DFT results

Cmce Bi2TeO6(010) on I-4 ZnAl2Se4(001), fit 3
functional: r²SCAN+rVV10 with HSE06 band edges
valence band offset Ev(film) − Ev(substrate): -1.44 eV
conduction band offset Ec(film) − Ec(substrate): -1.70 eV

tetragonal SrO₂(001)/rhombohedral Sb₂Te₂Se(0001) heterojunction
functional: r²SCAN+rVV10 with HSE06 band edges
valence band offset Ev(film) − Ev(substrate): -1.29 eV
conduction band offset Ec(film) − Ec(substrate): 3.21 eV

cubic AlAs(110)/cubic InP(110) heterojunction
functional: r²SCAN+rVV10 with dielectric-dependent hybrid r²SCAN band edges
valence band offset Ev(film) − Ev(substrate): -0.26 eV

tetragonal BaWO₄(001)/cubic Si(110) heterojunction, fit 2
functional: r²SCAN+rVV10 with HSE06 band edges
valence band offset Ev(film) − Ev(substrate): -4.70 eV
conduction band offset Ec(film) − Ec(substrate): 0.404 eV